First-principles data

Task: estimate the r2SCAN meta-GGA result for In5LaBa4 in P4/mmm.
Answer: mean Bader basin volume V_Bader of Ba 31.2 Å^3, mean Bader basin volume V_Bader of La 27.2 Å^3 and mean Bader basin volume V_Bader of In 44.1 Å^3